crystal  space group  case  theory  remark  result
tetragonal AlN3Sc2  I4/mmm, no. 139  +0.75% uniaxial deformation along [001]  HSE  -  computed lowest direct band-gap energy E_dir 1.495 eV; total energy per atom referenced to zero strain 0.568 meV/atom; σ_uniaxial (tensile > 0) 2.406 GPa
monoclinic La2O2S3Sr2  C2/m, no. 12  -  GGA-PBEsol  -  computed lowest direct band-gap energy E_dir 2.264 eV
RbCa3ZnPAs2  Pmm2  -  r²SCAN  -  computed lowest direct band-gap energy E_dir 0.466 eV
tetragonal ordered Sn0.125Ge0.125Si0.75  P-42m, no. 111  biaxially strained by +2.4% in the (001) plane  GGA-PBEsol  doubtful: the gap is so narrow that the bands may be crossed or inverted  computed lowest direct band-gap energy E_dir 0.132 eV
monoclinic CdCl4K2  C2/m, no. 12  -  HSE  -  computed lowest direct band-gap energy E_dir 5.333 eV
trigonal MoS2Se6W3  P3m1, no. 156  biaxially strained by +0.75% in the (0001) plane  r2SCAN+D3(BJ)  -  computed lowest direct band-gap energy E_dir 0.700 eV
monoclinic Cs3KLi2P2  Pm, no. 6  [001]–[010] shear strain: +3.38%  AM05  -  computed lowest direct band-gap energy E_dir 1.010 eV
tetragonal Cl4Zr  I-42m, no. 121  pressure: 4 GPa  AK13  -  computed lowest direct band-gap energy E_dir 4.679 eV